- CaGeP2O8 (space group C2/c), absolute temperature 300 K: DFT (r2SCAN) size of cubic forces relative to harmonic forces in per cent for classical thermal motion 13, 4ph percentage of the scattering rate of heat-carrying modes 11, percent of lattice heat conduction due to interband phonon tunneling 11
- Tc on amorphous HfSiO4: DFT (r2SCAN) (remark: a learned potential made the glass; this method failed a lab check: effective work function on HfO₂) effective work function 4.26 eV
- In4Ag2Y3 (space group C2/m): DFT (r2SCAN) single-crystal elastic constant C11 124 GPa, single-crystal elastic constant C12 52.7 GPa, single-crystal elastic constant C13 35.9 GPa, single-crystal elastic constant C22 135 GPa, single-crystal elastic constant C23 47.0 GPa, single-crystal elastic constant C33 112 GPa
- Au5Y4La (space group P4/mmm): DFT (r2SCAN) nearest-neighbour Y–Au distance 3.05 Å, nearest-neighbour La–Au distance 3.30 Å
- bct Sn (space group I4/mmm), (101) surface, 15.4 Å film: DFT (r2SCAN) average nearest-neighbour interatomic distance 3.192 Å, vertical distance between the film's topmost and bottommost nuclei 12.38 Å, minimum atomic pair distance r_min 3.148 Å
- BiLa2CaO6 (space group R3): DFT (r2SCAN) modulus of the bismuth nuclear quadrupole coupling e²Qq/h 32.1 MHz, highest pure quadrupole resonance frequency of bismuth 5.36 MHz
- Ru3Nb2Ge2(10-11) surface (space group R3m), Ge termination above Ru, Nb, Ru, Ge and Ru and, on the other side, Nb termination above Ru, Ge, Ru, Nb and Ru: DFT (r2SCAN) mean surface energy γ 2.39 J/m², half the trace of the mean surface stress tensor (tensile positive) 1.9 N/m
- La2BiO2 (space group I4/mmm): DFT (r2SCAN) volumetric mass density 7.29 g/cm^3, decomposition energy ΔEd (compound minus competing phases) -102 meV atom⁻¹, cohesive energy 6.09 eV atom⁻¹, electronic density of states at the Fermi level N(EF) 0.15 per eV per atom
- ordered Mg0.75Zn0.25O (space group Cm), oxygen self-interstitial (O_i): r2SCAN with HSE06 band edges ZPL energy for hole capture by the -1 charge state 2.94 eV, dFC (hole capture, initial charge state -1) 1.94 eV, emission peak energy for radiative hole capture in charge state -1 1.00 eV, emission FWHM at 300 K for hole capture in charge state -1 0.77 eV
- Zn2Nb (space group P6_3/mmc): DFT (r2SCAN) mean atomic volume 14.7 A^3/atom
- ordered CdSe0.75S0.25 (space group Pmm2): DD-r2SCANH with spin-orbit coupling calculated E_gap 1.90 eV
- LiICl4 (lithium tetrachloroiodate) (space group P2_1/c): hybrid DFT (HSE06) calculated E_gap 3.16 eV
- AgAsO3 (space group F-43m): hybrid DFT (HSE06) calculated smallest valence-to-conduction band separation at the same k-point 1.30 eV, calculated band gap including spin-orbit coupling 1.06 eV
- niningerite (magnesium sulphide): hybrid DFT (HSE06) calculated smallest valence-to-conduction band separation at the same k-point 4.86 eV, volumetric mass density 2.67 g/cm^3, decomposition energy ΔEd (compound minus competing phases) -801 meV atom⁻¹; vs experiment: density 2.68 g/cm³ (cubic, theoretical density)
- Cu2RbI3 (space group Pnma): r2SCAN+rVV10 energy spacing of the two uppermost valence bands 0.00 eV
- VF3 (space group Pm-3m), neutral V interstitial, 32-atom cell, F-rich: DFT (PBEsol) ΔEf 14.74 eV
- AlWGe (space group F222): DFT (r2SCAN) EFG Vzz (Al) -2.75 ×10²¹ V/m², EFG asymmetry parameter η at the Al site 0.36, modulus of the aluminum nuclear quadrupole coupling e²Qq/h 9.74 MHz, highest pure quadrupole resonance frequency of aluminum 2.85 MHz, EFG Vzz (Ge) -7.03 ×10²¹ V/m², EFG asymmetry parameter η at the Ge site 0.82
- ZnPt3Ca2 (space group R-3m): DFT (r2SCAN) unscreened Drude plasma frequency ħω_p 3.97 eV, minimum Drude plasma frequency over polarization directions 3.62 eV, lowest volume plasmon energy Ep 9.35 eV, −ε′/ε″ (633 nm) 0.01, fraction of incident sunlight absorbed by an opaque specimen 40 %, luminous transmittance of a 10 nm thick film 26 %
- amorphous As21Ge29Se8Te42: r2SCAN+rVV10 (remark: a learned potential made the glass) harmonic phonon specific heat at 500 K 0.254 J/g·K, harmonic phonon specific heat at 600 K 0.255 J/g·K
- Nb contact to InGaP2(110): r2SCAN with HSE06 band edges (remark: this method failed a lab check: a barrier's change between two contacts on one III–V crystal; this method failed a lab check: a barrier's change between two nitrides or other such compounds on Si or Ge) n-SBH 0.858 eV, p-SBH 0.876 eV
- Fe2(C2O4)(HPO4)2·2H2O (space group P-1): hybrid DFT (HSE06) calculated Eg (monolayer) 4.08 eV
- Zr3IrZn2 (space group P-3m1): DFT (r2SCAN) mean interband ε″ (800–2500 nm) 42
- ZrMgK2Se4 (space group P2/m): DFT (r2SCAN) mean atomic volume 26.3 A^3/atom
- Ga2Ru2V3 (space group R-3m): DFT (r2SCAN) DOS at the Fermi level 0.28 per eV per atom